Computed values

[PBE+D3(BJ)] MgHgSe10 (C2/m, #12): unit cell volume = 594.8 Å³, number of atoms in the cell = 24, volume per atom = 24.78 Å³
[DFT-r2SCAN] Na3NbO4 (P2/c, #13): unit-cell volume = 192.5 Å³, number of atoms in the cell = 16, volume per atom = 12.03 Å³
[DFT-r2SCAN] Mg4Al (I4/m): unit cell volume (10 atoms) = 211.0 Å³
[SevenNet-0 (machine-learned potential)] Ca4Ag2Ga (R-3m): unit cell volume (hexagonal axes) = 614.8 Å³, number of formula units Z = 3